Calculated properties

DFT (PBEsol) gives tetragonal Pt2CuAg (P4/mmm, #123) a unit cell volume of 58.28 Å³ and a number of atoms in the cell of 4.

DFT (PBE) gives ScZrMn12P7 (Pm) a unit cell volume of 259.1 Å³ and a number of atoms in the cell of 21.

optB86b-vdW predicts that HSi2O3Cl (R3m) has a conventional cell volume (hexagonal axes, 21 atoms) of 358.5 Å³.

optPBE-vdW predicts that cubic Ta3InB (Pm-3m, #221) has a unit cell volume (Z = 1) of 85.96 Å³.

DFT (PBEsol) gives Cu8GaGe2 (Immm) a unit cell volume (22 atoms) of 279.0 Å³.

DFT (PBEsol) gives W3Mo6MnCr2 (Imm2) a unit cell volume (Z = 2) of 344.6 Å³.

PET-OMat-S (machine-learned potential) gives tetragonal RbNbO3 (P4mm, #99) a cell volume V (5 atoms) of 86.26 Å³ and a volume per atom of 17.25 Å³.

DFT (PBE) predicts that orthorhombic ordered Si1.5Ge0.5C (C2221, #20) has a conventional cell volume of 326.6 Å³ and a number of atoms in the cell of 24.

PET-OMAD-S (machine-learned potential) gives orthorhombic Rh5Mg (Cmmm, #65) a volume of the conventional unit cell of 165.8 Å³ and a number of atoms in the cell of 12.

PET-OMAD-S (machine-learned potential) gives hexagonal ordered Ta0.5Nb0.5N (P-62m, #189) a unit cell volume of 127.8 Å³ and a number of atoms in the cell of 12.

SevenNet-0+D3(BJ) (machine-learned potential) predicts that orthorhombic GeAsSe (Pnna, #52) (remark: doubtful: it relaxed to a cell whose proportions differ from the given one's by over 8%) has a unit-cell volume (Z = 8) of 598.4 Å³.

r2SCAN meta-GGA predicts that rhombohedral ordered Na0.5Li0.5Ta0.5Nb0.5O3 (R3, #146) has a cell volume (hexagonal axes) of 340.0 Å³, a number of atoms in the cell of 30 and a volume per atom of 11.33 Å³.

r2SCAN meta-GGA gives LaNiSi (I41md) a unit cell volume (12 atoms) of 245.1 Å³ and a volume per atom of 20.43 Å³.

r2SCAN meta-GGA gives cubic Cs2KRhH6 (Fm-3m, #225) a unit cell volume of 692.8 Å³ and a number of atoms in the cell of 40.

MACE-MPA-0 (machine-learned potential) predicts that BaSrZrTiO6 (Pmm2) has a volume of the unit cell (20 atoms) of 282.9 Å³.

r2SCAN+rVV10 predicts that monoclinic Ta6Nb3Te2S3 (P21/m, #11) has a cell volume (28 atoms) of 525.8 Å³.

DFT (PBEsol) predicts that trigonal MgZnAsI (P3m1, #156) has a unit cell volume of 117.5 Å³, a number of formula units Z of 1 and a volume per atom of 29.37 Å³.

r2SCAN meta-GGA predicts that orthorhombic Ag4Ir6O19 (Imm2, #44) has a unit-cell volume (58 atoms) of 805.0 Å³.

DFT-LDA gives rhombohedral CuCNSe (R3m, #160) a unit cell volume (hexagonal axes) of 220.6 Å³ and a number of formula units Z of 3.

DFT (PBEsol) gives cubic Cs2NaNiF6 (Fm-3m, #225) a unit cell volume (40 atoms) of 635.2 Å³.

SevenNet-l3i5 (machine-learned potential) predicts that monoclinic BaAgAlGaSn (C2, #5) has a cell volume of 258.2 Å³, a number of atoms in the cell of 10 and a volume per atom of 25.82 Å³.

DFT (PBEsol) predicts that tetragonal CaPdAl6 (P4/mmm, #123) has a unit cell volume of 152.8 Å³ and a number of atoms in the cell of 8.

SevenNet-l3i5 (machine-learned potential) predicts that rhombohedral Fe2Ir3 (R-3m, #166) has a unit cell volume (hexagonal axes) of 192.9 Å³ and a number of atoms in the cell of 15.

mBEEF predicts that rhombohedral La2Al2S (R-3m, #166) has a cell volume (hexagonal axes) of 384.2 Å³ and a number of atoms in the cell of 15.

r2SCAN+U+rVV10 gives orthorhombic CoMnO4 (Pmc21, #26) a cell volume (12 atoms) of 122.0 Å³.

r2SCAN meta-GGA gives tetragonal Ni8Ir2Zn8PbTe2 (I4/mmm, #139) a unit cell volume (Z = 2) of 615.3 Å³.

rev-vdW-DF2 gives tetragonal SnPbSeTe (P4/nmm, #129) a unit cell volume of 246.0 Å³ and a number of atoms in the cell of 8.

r2SCAN+D3(BJ) gives monoclinic Si2CO6 (C2, #5) a volume of the conventional unit cell of 183.0 Å³ and a number of atoms in the cell of 18.

HSE06 hybrid DFT predicts that orthorhombic Ca6SnO8 (Cmmm, #65) has a cell volume of 425.7 Å³ and a number of formula units Z of 2.

DFT (PBE) gives LiCa2Ni7 (P-4m2) a conventional cell volume (Z = 1) of 150.8 Å³ and a volume per atom of 15.08 Å³.

r2SCAN meta-GGA gives hexagonal Sc3N (P6322, #182) a cell volume of 144.9 Å³, a number of atoms in the cell of 8 and a volume per atom of 18.11 Å³.

PET-OMAD-S (machine-learned potential) predicts that monoclinic ordered Cu2Al0.5Ga0.5S3 (Cm, #8) has a cell volume of 425.9 Å³, a number of atoms in the cell of 24 and a volume per atom of 17.75 Å³.